DFT results

* monoclinic ordered SrMg1.2Hg0.8P2 in No. 12: r²SCAN ρ 4.78 g/cm3, decomposition energy (negative if stable) 36 meV/atom, energy of cohesion 3.08 eV atom⁻¹